Computed values

- Al48ZrGe11O96 (C2/m): DFT (r2SCAN) unit cell volume (312 atoms) 3108 Å³
- FeCoPtNi (Pmmm): EAM (force field) unit cell volume (4 atoms) 46.91 Å³, volume per atom 11.73 Å³
- TaNb2C3 (C2/m): DFT (PBEsol) unit cell volume (24 atoms) 263.3 Å³, volume per atom 10.97 Å³
- BaCdIn2Cl6 (R-3): r2SCAN+rVV10 unit cell volume (hexagonal axes) 930.3 Å³, number of atoms in the cell 30, volume per atom 31.01 Å³